At the vdW-DF2 level, Mg$_3$ZnSe$_4$ in P-43m shows a unit cell volume of 218.1 Å³ and a number of formula units Z of 1.
According to r2SCAN+rVV10, PdSe$_2$I$_6$ in P-1 has a unit cell volume (9 atoms) of 330.5 Å³ and a volume per atom of 36.72 Å³.
At the AM05 level, CsGdHgSe$_3$ in Cmcm shows a unit cell volume of 764.4 Å³ and a number of formula units Z of 4.
At the r2SCAN+D3(BJ)-ATM level, Mg$_2$GeSiN$_4$ in I-4 shows a unit cell volume (16 atoms) of 176.6 Å³ and a volume per atom of 11.04 Å³.
At the r2SCAN+rVV10 level, CsFeSe2 in I-42d shows a unit cell volume (16 atoms) of 504.6 Å³.
At the rev-vdW-DF2 level, ScGe2SbTe5 in P3m1 shows a unit cell volume (9 atoms) of 262.4 Å³.
According to PET-OMat-S (machine-learned potential), TiWAs$_2$ in Pmc2$_1$ has a unit cell volume (8 atoms) of 135.0 Å³.
At the DFT-r2SCAN level, Ru5Ni6Co in Immm shows a unit cell volume (Z = 2) of 288.4 Å³.
According to DFT-r2SCAN, HgZn$_2$BeSe$_4$ in I-4 has a unit cell volume of 362.1 Å³ and a number of formula units Z of 2.
According to DFT-PBEsol, LaZnAl in Imm2 has a unit cell volume (Z = 4) of 265.9 Å³.
According to DFT-PBE, Na$_3$AlH$_6$ in P2$_1$/c has a unit cell volume of 229.8 Å³ and a number of atoms in the cell of 20.
According to DFT-PBEsol, Co$_2$GeS$_4$ in I-42m has a unit cell volume (Z = 2) of 252.0 Å³.